Simulation summary

PBEsol run on CuAu-ordered GaInSb₂ finished: bulk modulus = 47 GPa
PET-OMAD-S (machine-learned potential) run on CdSO₄ (space group I4̄, No. 82) finished: bulk modulus = 17 GPa
PBE run on Ag₂CdSn (space group P3m1, No. 156) finished: bulk modulus = 64 GPa
PBEsol run on MgZnO₂ (space group R3̄m, No. 166) finished: bulk modulus = 173 GPa